We ran r2SCAN meta-GGA on the GeV2S4(0001) surface (space group No. 164) and found that its surface energy is 0.60 J/m².
When Tl4La3CeSe8 (space group No. 166) is calculated with r2SCAN+rVV10, the magnetisation is 0.023 T.
When the Ta5Rh4Pd(101) surface (space group No. 123) (11.2 Å film) is calculated with GGA-PBEsol, the surface energy is 2.88 J/m².
In the lab, RbO2 (I4/mmm) shows a formation enthalpy of -278.7 kJ/mol (298 K). When RbO2 (space group No. 71) is calculated with r2SCAN meta-GGA, the formation energy is -0.94 eV per atom.
We ran HSE06 with spin–orbit coupling on CB electrons in AsSeS (space group No. 4) and found that its highest power factor over relaxation time (300 K) is 12 ×10¹⁰ W/(m K² s), its highest power factor over relaxation time (600 K) is 26 ×10¹⁰ W/(m K² s) and its highest power factor over relaxation time (900 K) is 33 ×10¹⁰ W/(m K² s).
We ran r2SCAN meta-GGA on La4YAu5 (space group No. 123) and found that its states at the Fermi level per eV per atom of its element (La 5d) is 0.98, its states at the Fermi level per eV per atom of its element (La 4f) is 0.13, its states at the Fermi level per eV per atom of its element (Y 4d) is 0.70 and its states at the Fermi level per eV per atom of its element (Au 5d) is 0.087.
We ran r2SCAN+U+rVV10 on CsSrMn2Cl8 (space group No. 147) and found that its formation energy is -1.83 eV per atom.
When Sr2TaP2 (space group No. 62) is calculated with r2SCAN+rVV10, the net magnetic moment is 0.00 μB per atom.
When Mg2InSbO6 (space group No. 146) is calculated with r2SCAN meta-GGA, the electron Frohlich coupling is 1.38, the electron polaron binding is 104 meV, the electron polaron mass is 0.43 m_e and the mean longitudinal polar phonon is 74 meV.
We ran BEEF-vdW on AgHg2GaTe4 (space group I-42m) (+1.2% biaxial strain in the (001) plane) and found that its lowest optical phonon at the zone centre (negative if imaginary) is 17.58 cm⁻¹.
We ran r2SCAN meta-GGA on ordered TiPtSn0.5Si0.5 (space group No. 6) and found that its energy above hull is 27 meV/atom, its cohesive energy is 5.75 eV/atom, its density is 9.58 g/cm³ and its formation energy with spin-orbit coupling is -0.974 eV/atom.
When EuBr2 (space group P4/n) is calculated with r2SCAN+rVV10, the elastic constant (C11) is 60.1 GPa, the elastic constant (C12) is 23.1 GPa, the elastic constant (C13) is 17.2 GPa, the elastic constant (C33) is 40.8 GPa, the elastic constant (C44) is 14.5 GPa and the elastic constant (C66) is 16.6 GPa.
When AgCuCdSiTe4 (space group I-4) is calculated with r2SCAN+rVV10, the bulk modulus is 52 GPa.
When AgGaTeS (space group No. 9) is calculated with r2SCAN+rVV10, the rms displacement along one axis at 298 K (Ag) is 0.170 Å, the rms displacement along one axis at 298 K (Ga) is 0.115 Å, the rms displacement along one axis at 298 K (Te) is 0.121 Å and the rms displacement along one axis at 298 K (S) is 0.118 Å.
We ran r2SCAN with spin–orbit coupling on CB electrons in MgBeS2 (space group No. 8) and found that its highest power factor over relaxation time (300 K) is 9.4 ×10¹⁰ W/(m K² s), its highest power factor over relaxation time (600 K) is 25 ×10¹⁰ W/(m K² s) and its highest power factor over relaxation time (900 K) is 42 ×10¹⁰ W/(m K² s).
When the (110) surface of Mg6Sn2Ge (space group Immm) (ending in 3 Mg over Sn2Ge) is calculated with r2SCAN meta-GGA, the outer atoms move out from slab middle (Mg) is -0.24 Å.
We ran vdW-DF3-opt1 on ordered TiReS3.5Te0.5 (space group No. 6) and found that its density of states within about 0.4 eV of the Fermi level is 0.317 states/eV per atom.
We ran MACE-MPA-0 (machine-learned potential) on MgCu2Sn2 (space group No. 12) and found that its lowest optical phonon at the zone centre (negative if imaginary) is 69.33 cm⁻¹.
We ran HSE06 with spin–orbit coupling on CB electrons in Pb2SiO4 (space group No. 2) and found that its highest power factor over relaxation time (300 K) is 15 ×10¹⁰ W/(m K² s), its highest power factor over relaxation time (600 K) is 29 ×10¹⁰ W/(m K² s) and its highest power factor over relaxation time (900 K) is 38 ×10¹⁰ W/(m K² s).
We ran r2SCAN+U on InCrAsO6 (space group P42nm) and found that its effective density of valence states at 300 K is 1.1e+20 per cm³, its distance to the next valence band of its spin is 0.00 eV and its distance to the valence top of the other spin is 0.17 eV.
We ran r2SCAN meta-GGA on Sc6Rh2Al (space group No. 71) and found that its resistivity times mean free path along worst axis is 41.3 ×10⁻¹⁶ Ω m².
When La2CoInO6 (space group No. 14) (at 600 K) is calculated with r2SCAN+U, the frequency below which heat is carried (50%) is 53 cm-1 and the frequency below which heat is carried (90%) is 220 cm-1.
When Li2AgF3 (space group P-3m1) is calculated with PET-MAD-S 1.6+D3(BJ) (machine-learned potential), the formation energy is -2.53 eV per atom.
When LaRhAs (space group No. 187) is calculated with r2SCAN meta-GGA, the nearest neighbours (Rh–As) is 2.47 Å and the nearest neighbours (La–Rh) is 3.24 Å.